Q: What does r2SCANh give for ZnAl<sub>2</sub>O<sub>4</sub> spinel (remark: the highest of several)?
A: The ω<sub>LO</sub>(Γ) is 844 cm^-1.